Computed values

With r2SCAN+rVV10, we obtain for Li₃Ag₂ (#123) a unit cell volume of 161.4 Å³ and a number of atoms in the cell of 10.
With r2SCAN+D4, we obtain for CdCl₂ (cadmium(II) chloride) (#166) a volume of the conventional unit cell (hexagonal axes, Z = 3) of 225.8 Å³.
With MACE-MPA-0 (machine-learned potential), we obtain for W (tungsten) (#227) a volume of the unit cell (24 atoms) of 400.9 Å³.
With r2SCAN, we obtain for HfTiTa₃Nb₃ (#166) a unit cell volume (hexagonal axes, 24 atoms) of 439.2 Å³ and a volume per atom of 18.30 Å³.
With r2SCAN+D3(BJ)-ATM, we obtain for Rb₄OBrI (#107) a volume of the unit cell (14 atoms) of 526.0 Å³.
Calculations on La4Cu3In (Pmm2) with r2SCAN yield a unit-cell volume (8 atoms) of 213.8 Å³.
Calculations on Na₂AuP (#194) with HSE06 yield a unit cell volume of 159.4 Å³, a number of atoms in the cell of 8 and a volume per atom of 19.92 Å³.
Calculations on SbB₃O₆ (#5) with r2SCAN+D4 yield a volume of the conventional unit cell (20 atoms) of 214.2 Å³.
With r2SCAN, we obtain for TiVCr (I4mm) a volume of the conventional unit cell (6 atoms) of 86.88 Å³.
With r2SCAN, we obtain for D022 titanium trialuminide (#139) a unit cell volume of 125.2 Å³, a number of atoms in the cell of 8 and a volume per atom of 15.65 Å³.
With r2SCAN, we obtain for LaFeP₂ (#129) a cell volume of 150.6 Å³ and a number of formula units Z of 2.
Calculations on BiPN₂Cl₄ (#8) with PET-OMat-S+D3(BJ) (machine-learned potential) yield a conventional cell volume (16 atoms) of 406.0 Å³.
With PBE, we obtain for HfTi2C3 (C2/m) a volume of the unit cell of 265.2 Å³ and a number of formula units Z of 4.
Calculations on cubic cesium tin(IV) bromide with r2SCAN+rVV10 yield a cell volume V of 1252 Å³ and a number of atoms in the cell of 36.
With optB88-vdW, we obtain for HfZrSnSe₆ (#149) a cell volume of 240.3 Å³ and a number of formula units Z of 1.
Calculations on ZrTe₃ (zirconium tritelluride) (#63) with r2SCAN+D4 yield a unit-cell volume (16 atoms) of 457.9 Å³.
With PW91, we obtain for TiSe (titanium monoselenide) (#221) a conventional cell volume of 33.02 Å³, a number of formula units Z of 1 and a volume per atom of 16.51 Å³.
Calculations on ZrCu2Zn3P4 (P2/m) with r2SCAN yield a unit cell volume of 334.6 Å³ and a number of atoms in the cell of 20.
With r2SCAN+rVV10, we obtain for TlInPo₂ (#140) a unit cell volume (16 atoms) of 552.0 Å³.
Calculations on PtGa₄ (#123) with r2SCAN yield a conventional cell volume (Z = 1) of 95.15 Å³.
Calculations on GaPS₂Se₂ (#5) with PET-OMAD-S+D3(BJ) (machine-learned potential) (remark: doubtful: it relaxed to a cell whose proportions differ from the given one's by over 8%) yield a unit cell volume (12 atoms) of 261.3 Å³.
Calculations on Fe8Co2Si (C2/m) with r2SCAN+rVV10 yield a conventional cell volume (22 atoms) of 249.7 Å³ and a volume per atom of 11.35 Å³.
With PBE, we obtain for Pb₄C₃Ge (#38) a unit-cell volume (Z = 2) of 362.8 Å³.
With SevenNet-0 (machine-learned potential), we obtain for Ba3MgO (Pm-3m) a cell volume V of 179.9 Å³ and a number of formula units Z of 1.